| Formula | Space group | Method | Unit-cell volume [Å³] | Number of atoms in the cell |
|---|---|---|---|---|
| Sn3Ti2SSe9 | No. 156 | r²SCAN+rVV10 | 367.0 | 15 |